First-principles data

With CHGNet 0.3.0+D3(BJ) (machine-learned potential), we obtain for Sc2H3P3O9 (P63/m, #176) a conventional cell volume (34 atoms) of 448.1 Å³.

With HSE06, we obtain for Li2ZnO2 (P-4m2) a cell volume V (5 atoms) of 47.30 Å³ and a volume per atom of 9.460 Å³.

Calculations on Ta3S2 (Aem2) with r2SCAN yield a unit cell volume (Z = 8) of 733.2 Å³.

Calculations on ordered Mg0.5Zn0.5O (R-3m, #166) with LDA+U yield a unit cell volume (hexagonal axes) of 110.5 Å³ and a number of atoms in the cell of 12.